First-principles data

Si3C [Imm2]
functional: DFT-r2SCAN
volume of the conventional unit cell (16 atoms): 239.5 Å³

Mg3Ni2Sn2 [R-3m]
functional: DFT-r2SCAN
volume of the conventional unit cell (hexagonal axes): 371.9 Å³
number of formula units Z: 3
volume per atom: 17.71 Å³

Hf4NbN5 [I4/m]
functional: DFT-r2SCAN
volume of the conventional unit cell: 228.9 Å³
number of atoms in the cell: 20

CaCu5-type GdCo5
functional: DFT-PBE
volume of the conventional unit cell: 83.22 Å³
number of formula units Z: 1

LiHClBr [Cm]
functional: DFT (LDA)
volume of the conventional unit cell (8 atoms): 150.6 Å³

aluminum nitride
functional: DFT-PBE
volume of the conventional unit cell: 42.67 Å³
number of formula units Z: 2

Cs2CuF4 [Cmce]
functional: DFT-PBE
volume of the conventional unit cell (Z = 4): 591.9 Å³
volume per atom: 21.14 Å³

Co4V2Si3Ge [Amm2]
functional: r²SCAN+rVV10
volume of the conventional unit cell: 254.7 Å³
number of formula units Z: 2

Cu2GaAlS2Se2 [C2]
functional: MACE-MPA-0 (machine-learned potential)
volume of the conventional unit cell: 330.6 Å³
number of atoms in the cell: 16
volume per atom: 20.66 Å³

thallium bismuth selenide [R-3m]
functional: DFT (LDA)
volume of the conventional unit cell (hexagonal axes, Z = 3): 342.8 Å³

RuSn2 [I4/mcm]
functional: DFT-r2SCAN
volume of the conventional unit cell: 234.8 Å³
number of formula units Z: 4
volume per atom: 19.57 Å³

Zr2AgAl [P4/mmm]
functional: HISS
volume of the conventional unit cell (Z = 1): 77.67 Å³

Mn5FeOsIr3 [I41md]
functional: DFT-r2SCAN
volume of the conventional unit cell: 539.6 Å³
number of formula units Z: 4

TlInSe2 [P2/m]
functional: r²SCAN+rVV10
volume of the conventional unit cell: 1274 Å³
number of formula units Z: 12

In2S3 [R-3m]
functional: rev-vdW-DF2
volume of the conventional unit cell (hexagonal axes, Z = 3): 366.3 Å³

MoPt2Ni2Si4 [P3m1]
functional: RPBE
volume of the conventional unit cell: 139.8 Å³
number of formula units Z: 1
volume per atom: 15.54 Å³

BaAlBO4 [R3]
functional: DFT-r2SCAN
volume of the conventional unit cell (hexagonal axes): 283.7 Å³
number of atoms in the cell: 21
volume per atom: 13.51 Å³

Ba8Pd8O23 [P-1]
functional: DFT-r2SCAN
volume of the conventional unit cell: 1199 Å³
number of atoms in the cell: 78

Mn2Pt3Ni3 [Pmmm]
functional: DFT-PBEsol
volume of the conventional unit cell (Z = 1): 101.5 Å³
volume per atom: 12.69 Å³

La4Zn5Ge6 [Cmc21]
functional: DFT-r2SCAN
volume of the conventional unit cell (Z = 4): 1340 Å³

WTi2VC4 [R3m]
functional: DFT-r2SCAN
volume of the conventional unit cell (hexagonal axes, Z = 3): 237.0 Å³

YPd2Si [Pnma]
functional: DFT-r2SCAN
volume of the conventional unit cell: 280.4 Å³
number of formula units Z: 4
volume per atom: 17.52 Å³

beta-hafnium tetrafluoride
functional: DFT-r2SCAN
volume of the conventional unit cell: 722.4 Å³
number of formula units Z: 12

Nb2WMo [Fm-3m]
functional: DFT-r2SCAN
volume of the conventional unit cell: 268.2 Å³
number of atoms in the cell: 16
volume per atom: 16.76 Å³